First-principles data

formula & space group & method & result \\
\hline
TiMoS$_4$ & Pm & PBE+D3(BJ) & unit cell volume (6 atoms) 103.9 Å³; volume per atom 17.32 Å³ \\
Pt$_3$CoSi$_4$ & P2$_1$/m & PET-OMAD-S (machine-learned potential) & unit cell volume 223.5 Å³; number of atoms in the cell 16 \\
Ti$_3$CuN$_2$ & P6$_3$/mmc & DFT (r2SCAN) & unit cell volume 137.3 Å³; number of formula units Z 2 \\
bcc Sn & Im-3m & DFT (LDA) & unit cell volume (2 atoms) 51.21 Å³ \\
BaAl$_2$PbO$_6$ & P4/mmm & DFT (r2SCAN) & unit cell volume (10 atoms) 111.6 Å³; volume per atom 11.16 Å³ \\
SrCa$_3$ & Pm-3m & DFT-PBE & unit cell volume 180.8 Å³; number of atoms in the cell 4 \\
Ti3Ru3GeSi2 & P-62m & DFT-PBEsol & unit cell volume 128.8 Å³; number of formula units Z 1 \\
β-BeO & - & DFT (LDA) & unit cell volume (8 atoms) 56.33 Å³ \\
NpBr$_4$ & I4$_1$/amd & DFT (r2SCAN) & unit cell volume (20 atoms) 635.9 Å³; volume per atom 31.80 Å³ \\
Mn3FeGe4 & R3 & DFT-PBE & unit cell volume (hexagonal axes, Z = 3) 318.5 Å³ \\
In$_2$Ga$_4$PBi$_5$ & P3m1 & SevenNet-l3i5+D3(BJ) (machine-learned potential) & unit cell volume (Z = 1) 380.8 Å³ \\
Zn & Fm-3m & MACE-MPA-0 (machine-learned potential) & unit cell volume 60.13 Å³; number of atoms in the cell 4 \\
SnSi$_4$GeC$_4$ & Cm & hybrid DFT (HSE06) & unit cell volume 259.5 Å³; number of formula units Z 2 \\
CoCu$_6$Al$_7$ & P2/m & MACE-MPA-0 (machine-learned potential) & unit cell volume (Z = 1) 181.0 Å³ \\
SrHfPtAs2 & I-4m2 & hybrid DFT (HSE06) & unit cell volume (Z = 2) 228.0 Å³; volume per atom 22.80 Å³ \\
NbCr3C4 & Pmmm & DFT-PBE & unit cell volume 75.31 Å³; number of atoms in the cell 8 \\